crystal	space group	method	result
orthorhombic Sr3Sb2O	Cmcm, no. 63	r2SCAN+rVV10	unit cell volume 702.5 Å³; number of atoms in the cell 24
IrAsS	Pca21	r2SCAN+rVV10	unit-cell volume (Z = 4) 194.5 Å³
K2MoO3S	C2/m	r²SCAN	unit-cell volume 571.8 Å³; number of formula units Z 4
cubic Zn6PtIrSr2	Fm-3m, no. 225	r²SCAN	unit cell volume (40 atoms) 892.8 Å³
rhombohedral IrKSe2	R-3m, no. 166	r2SCAN+rVV10	unit-cell volume (hexagonal axes) 269.6 Å³; number of atoms in the cell 12
tetragonal dicobalt boride	I4/mcm, no. 140	r²SCAN	unit cell volume (12 atoms) 103.2 Å³
TaTcIrAl	F-43m	PET-OMat-S (machine-learned potential)	volume of the unit cell (Z = 4) 241.6 Å³; volume per atom 15.10 Å³
tetragonal Mo2VTi2	I4/mmm, no. 139	r²SCAN	unit cell volume (Z = 2) 155.9 Å³
hexagonal Ga3CdAs3Te	P63mc, no. 186	r²SCAN	unit cell volume (Z = 2) 411.7 Å³; volume per atom 25.73 Å³
monoclinic Sn3Ge3S4Te2	Cm, no. 8	GGA-PBEsol	unit cell volume 569.4 Å³; number of formula units Z 2
orthorhombic Re2Sc5C7	Cmmm, no. 65	r²SCAN	unit cell volume (28 atoms) 341.3 Å³
monoclinic AlNi2P	P21/c, no. 14	MACE-MPA-0 (machine-learned potential)	cell volume 200.4 Å³; number of atoms in the cell 16
orthorhombic RhLaB	Cmmm, no. 65	r²SCAN	unit cell volume (Z = 44) 2350 Å³
monoclinic PtZrS3Se	Pm, no. 6	r2SCAN+rVV10	volume of the conventional unit cell (6 atoms) 129.3 Å³
A-gadolinium(III) oxide	-	r²SCAN	unit-cell volume 71.00 Å³; number of formula units Z 1
monoclinic Al3In2P2As3	Cm, no. 8	GGA-PBE	conventional cell volume 491.1 Å³; number of formula units Z 2
orthorhombic Sc4CS2	Cmmm, no. 65	r²SCAN	unit cell volume 257.7 Å³; number of atoms in the cell 14; volume per atom 18.41 Å³
trigonal Hg2STe	P3m1, no. 156	BEEF-vdW	volume of the unit cell 132.1 Å³; number of atoms in the cell 4; volume per atom 33.04 Å³
Nb4GaC2	Cmcm	r²SCAN	volume of the conventional unit cell (28 atoms) 390.6 Å³; volume per atom 13.95 Å³
tetragonal Al3PAs2	I-4m2, no. 119	GGA-PBEsol	unit cell volume 264.9 Å³; number of atoms in the cell 12
orthorhombic disodium tetrachloromercurate	Cmmm, no. 65	r2SCAN+D3(BJ)	conventional cell volume 341.4 Å³; number of formula units Z 2
hexagonal SnMg2N	P63/mmc, no. 194	r²SCAN	unit cell volume 135.1 Å³; number of formula units Z 2; volume per atom 16.89 Å³
orthorhombic AgCoBa2N2	Pmmm, no. 47	r²SCAN	cell volume (Z = 1) 123.4 Å³
La2ZrS5	Pnma	revPBE+D3	unit cell volume 670.4 Å³; number of atoms in the cell 32